Computed values

Within r2SCAN + SOC, Na₂SiN₂ (Ibam) is found to have an energy separation of the spin-split valence bands of 0.00 meV, a linear spin-splitting coefficient for holes of 0.00 eV Å, a conduction band spin-splitting energy of 0.00 meV and a SOC-induced spin-splitting parameter α (conduction band) of 0.00 eV Å.

GaMo₄Te₄S₄ (F-43m) was studied in r2SCAN meta-GGA, where its n-type DOS effective mass equals 5.3 mₑ, its effective density of states in the conduction band at 300 K equals 3e+20 cm^-3, its energy offset of the next same-spin conduction band equals 0.81 eV, its energy separation to the opposite-spin conduction band minimum equals 0.83 eV, its mh equals 4.0 mₑ and its density-of-states mass md* for holes equals 3.7 mₑ.

the Fe-Ni-Ga compound FeNiGa (P-3m1) was studied in r2SCAN meta-GGA, where its maximum local moment m_max equals 3.00 Bohr magnetons, its volume magnetization μ0M equals 0.95 T, its magnitude of the spin polarization at the Fermi level equals 1 % and its energy by which FM order is favored over the best competing order equals 28 meV per magnetic atom.

Within r2SCAN+rVV10, UTeO₅ (Pbcm) is found to have an average Bader volume of U of 14.2 Å³, an average Bader volume of Te of 16.9 Å³ and an average Bader volume of O of 13.2 Å³.

Within r2SCAN meta-GGA, the (110) surface of U-Co-In compound U₂Co₂In (P4/mbm) (outermost layer a half layer of In, subsurface U) is found to have a site-projected magnetic moment of the outermost U atoms of 2.45 Bohr magnetons and a site-projected magnetic moment of the outermost Co atoms of 0.82 Bohr magnetons.

Within r2SCAN+D3(BJ), InGeS₃ (C2/m) ((001) in-plane biaxial strain of -2%) is found to have an E_strained − E_unstrained of 4.439 meV atom⁻¹ and a mean in-plane stress σ∥ (positive = tensile) of -1.561 GPa.

Electrons in antarcticite (CaCl₂·6H₂O) was studied in HSE06 + SOC, where its Seebeck coefficient (1e+18 cm⁻³ doping, 900 K) equals -537 uV/K, its Seebeck coefficient (1e+19 cm⁻³ doping, 900 K) equals -340 uV/K and its Seebeck coefficient (1e+20 cm⁻³ doping, 900 K) equals -158 uV/K.

Within r2SCAN meta-GGA, Li₃Al(BO₃)₂ (P-1) is found to have a wavenumber of the most intense infrared band of 1367 cm-1, an intensity of the strongest infrared line of 1434 km/mol, a ΣI_IR of 8105 km/mol and a maximum polar LO phonon wavenumber of 1491 cm-1.